DFT results

* Cs3PmNb2O8 (space group P-3m1, #164): r2SCAN shifted to the HSE06 gap long-wavelength index of refraction 1.80, high-frequency dielectric constant 3.24, refractive index at 589 nm 1.83, optical anisotropy Δn in the long-wavelength limit 0.033, Δn at 589 nm 0.035, Abbe number (νd) 40
* SrLaMg2 (space group P4/mmm, #123): r2SCAN Sr-4d N(EF) per eV per Sr atom 0.65, La-5d N(EF) per eV per La atom 1.26, La-4f N(EF) per eV per La atom 0.11
* Mg3PdCu (space group Cmcm): r2SCAN mean Bader effective charge QB of Mg 1.40 e, mean Bader effective charge QB of Pd -2.64 e, mean Bader effective charge QB of Cu -1.57 e
* rock-salt magnesium monoxide, neutral oxygen monovacancy, q = 0: RPA+ on HSE06's orbitals (remark: this method missed its lab check) formation energy relative to ½ O2(g) 7.53 eV
* Cu2GeSe3(010)/CdTe(110) interface: r2SCAN+rVV10 ideal work of separation (W_sep) 0.365 J/m^2, minimum atom–atom distance between film and substrate 2.56 Å, potential step due to the interface dipole 0.283 eV
* U2NiCdSn2 (space group P-6m2, #187): AM05 N(E) within ~0.2 eV of EF 1.605 states/eV per atom, spin polarization ratio near the Fermi energy 31.54 %, maximum local spin moment 1.989 μB
* glassy Ga40O60, hafnium dopant on a gallium site, mean over sites: HSE06 (remark: this method failed its lab check; a learned potential made the glass; only 1 of 6 sites gave a value) (+/0) charge transition level above the VBM 4.87 eV, (+/0) charge transition level below the CBM -1.00 eV, (0/-) charge transition level above the VBM 3.08 eV, (0/-) charge transition level below the CBM 0.79 eV
* Ti2ZnB2 (space group Cmmm): phonons alone in r2SCAN, at 300 K electron mean free path λ at 300 K (r2SCAN) 13.1 nm
* LaRhAsO (space group P4/nmm, #129): r2SCAN+rVV10 formation energy -2.19 eV per atom
* platinous sulfide (PtS) (space group P4_2/m, #84): r2SCAN + SOC (remark: The undoped crystal's own electrons and holes change the coefficient by 10 μV/K or more up to 10¹⁹ per cm³ at 600 K and up to 10²⁰ at 900 K, and the second set's often at heavier doping and lower temperature too. Those values, of which some even have their sign reversed, hang on the gap, and on giving electrons and holes the same relaxation time. r2SCAN usually makes a gap too narrow. HSE06 gives these bands a gap of 1.19 eV) Sa (undoped, 300 K) -79 uV/K, Sa (undoped, 600 K) -68 uV/K, Sa (undoped, 900 K) -65 uV/K, Seebeck coefficient Sc of the undoped material at 300 K -394 uV/K, Seebeck coefficient Sc of the undoped material at 600 K -190 uV/K, Seebeck coefficient Sc of the undoped material at 900 K -119 uV/K
* Y2IrGa2 (space group C2/m, #12): r2SCAN volume 21.1 Å^3/atom
* La6Au2Zn (space group Immm, #71): r2SCAN electronic DOS at the Fermi energy 1.23 per eV per atom
* BaGaGeH (space group P3m1, #156): HSE06 + SOC intrinsic a-axis conductivity normalised by the relaxation time τ at 600 K 0.0019 ×10¹⁸ per Ω m s, intrinsic a-axis conductivity normalised by the relaxation time τ at 900 K 0.063 ×10¹⁸ per Ω m s, undoped electrical conductivity over relaxation time along the c axis at 600 K 0.00041 ×10¹⁸ per Ω m s, undoped electrical conductivity over relaxation time along the c axis at 900 K 0.016 ×10¹⁸ per Ω m s
* La2Pd3PtGe4 (space group P-4m2, #115): r2SCAN rigidity modulus 36.6 GPa, Young's modulus of elasticity 99.8 GPa, Poisson's coefficient ν 0.36, ρ 9.23 g/cm^3, hydrostatic bulk modulus 120 GPa, elastic anisotropy index Aᵁ 1.0
* Cd3SbBr3 (space group Pm-3m, #221), -2.4% biaxial strain in the (111) plane: r2SCAN cell length a 5.802 Å, ρ 5.950 g/cm^3, average distance from each atom to its closest neighbor 2.901 Å, shortest Cd–X distance (X in the first shell) 2.901 Å, longest Cd–neighbour distance in the first coordination sphere 2.901 Å, εzz (z normal to the (111) plane) 2.591 %
* DyCoC2 (space group Amm2, #38): r2SCAN resistivity temperature coefficient α at 300 K 0.45 % per K, volume resistivity at 77 K 5.0 μΩ-cm, electrical resistivity ρ at 300 K of a 8 nm wire oriented along the most favourable of the three axes 70 μΩ-cm, current-weighted carrier mean free path ℓ (300 K) 5.5 nm, τ_Drude (300 K) 19 fs, electronic contribution to the thermal conductivity at 300 K (Wiedemann–Franz law) 13 W/(m·K)
* ordered Mg0.5Hg0.5S0.25Se0.75 (space group P3m1, #156): r2SCAN (remark: without LO-TO splitting) highest Γ-point phonon frequency 347 1/cm
* Ti3Se3S2Te (space group P1, #1): r2SCAN+rVV10 lowest ω_opt(Γ) (< 0 if imaginary) 95.43 1/cm
* Cs2NaZnF6 (space group Fm-3m, #225), -1% biaxial strain in the (111) plane: PET-OMAD-S (machine-learned potential) total energy per atom referenced to zero strain 0.795 meV per atom, mean in-plane stress (negative in compression) -0.789 GPa
* Cs2YMg3F12 (space group R-3m, #166): r2SCAN main component Vzz of the EFG tensor at Mg 0.40 ×10²¹ V/m², Mg quadrupolar asymmetry parameter ηQ 0.76, magnitude of the Mg quadrupole coupling constant 1.95 MHz, highest-frequency Mg NQR line 0.536 MHz
* YGeSbO5 (space group Pbca, #61): r2SCAN main component Vzz of the EFG tensor at Y -2.93 ×10²¹ V/m², Y quadrupolar asymmetry parameter ηQ 0.80, main component Vzz of the EFG tensor at Ge -3.40 ×10²¹ V/m², Ge quadrupolar asymmetry parameter ηQ 0.60, magnitude of the Ge quadrupole coupling constant 16.1 MHz, highest-frequency Ge NQR line 2.61 MHz
* tetragonal yttrium orthoniobate (space group I4_1/a, #88), niobium monovacancy: HSE06 (2+/+) charge transition level above the VBM 1.16 eV, (2+/+) charge transition level below the CBM 4.29 eV, (+/0) charge transition level above the VBM 2.05 eV, (+/0) charge transition level below the CBM 3.40 eV, (0/-) charge transition level above the VBM 2.20 eV, (0/-) charge transition level below the CBM 3.26 eV
* Ca2Fe2O7 (space group Fd-3m, #227): r2SCAN+U electronic DOS at the Fermi energy 0.13 per eV per atom
* ScIrH3 (space group Cmcm, #63): r2SCAN Drude plasma frequency 4.17 eV, rms Fermi velocity ⟨v_F²⟩^(1/2) 7.58 ×10⁵ m/s, λ × ρ0 22.6 ×10⁻¹⁶ Ω m², ωp,min 1.01 eV, maximum plasma frequency 7.05 eV, resistivity–mean free path product along the best axis 7.97 ×10⁻¹⁶ Ω m²
* Zr2Te2Se (space group P-3m1): r2SCAN+rVV10 average volume of zirconium atoms by Bader partitioning 14.9 Å^3, average volume of tellurium atoms by Bader partitioning 38.9 Å^3, average volume of selenium atoms by Bader partitioning 25.8 Å^3
* Au2AgCu (space group P4/mmm, #123): AM05 N(E) within ~0.2 eV of EF 0.287 states/eV per atom, ⟨vF⟩ 10.63 10⁵ m/s
* CoSi2(110)/MgAg(110) interface, coincidence cell 3: r2SCAN+rVV10 ideal work of separation (W_sep) 2.39 J/m^2, minimum atom–atom distance between film and substrate 2.58 Å, ΔΦ (film relative to the substrate) 0.824 eV
* TiNbMn4 (space group P63mc), j: 0.9, double counting: fixed, bands: r2scan, kelvin: 600: r2SCAN+DMFT at 600 K with J = 0.9 eV and a fixed double counting, paramagnetic DMFT-calculated electronic gap of the paramagnet 0.0 eV, largest screened local moment along one axis from paramagnetic DMFT 1.34 μB, largest equal-time local moment along one axis in DMFT 2.51 μB
* ordered PbS0.5Se0.25Te0.25 (space group P4mm, #99): LDA lowest ω_opt(Γ) (< 0 if imaginary) -30.87 1/cm
* ordered SbSeBr0.25Cl0.75 (space group P3m1, #156), -2.4% uniaxial strain along [1-100]: rVV10 (remark: without LO-TO splitting) highest Γ-point phonon frequency 211 1/cm
* C14H14Cl4O (space group P-1, #2): r2SCAN+rVV10 main component Vzz of the EFG tensor at O -18.0 ×10²¹ V/m², O quadrupolar asymmetry parameter ηQ 0.33, magnitude of the O quadrupole coupling constant 11.2 MHz, highest-frequency O NQR line 3.28 MHz
* Cs2CeTa2O7 (space group C2/m, #12): HSE06 computed bandgap 0.00 eV